Computed values

Compound & Symmetry & Case & Method & Specific surface energy [J/m²] \\
\hline
tetragonal AlGaMn (101) surface & P4$_{2}$/mmc, #131 & outermost layer a half-occupied layer of Ga, subsurface Mn & DFT (r2SCAN) & 1.69 \\
orthorhombic In$_{5}$P$_{3}$S$_{3}$ (100) surface & Pmm2, #25 & - & r²SCAN+rVV10 & 0.71 \\
trigonal AlHg$_{2}$KTe$_{4}$ (0001) surface & P3$_{1}$21, #152 & - & DFT (r2SCAN) & 0.14 \\
Ni5InP & P4/mmm & (100) surface, ending in half a plane of Ni2In over Ni3P & DFT (r2SCAN) & 2.00 \\